Computed values

We ran r2SCAN+rVV10 on NiSi2(111)/1L-Bi2Te3 and found that its unrelaxed work of separation W_sep is 0.451 J m-2, its interlayer distance is 2.721 Å, its contact work function is 4.643 eV and its change in E_vac after adding the 2D layer is -0.253 eV.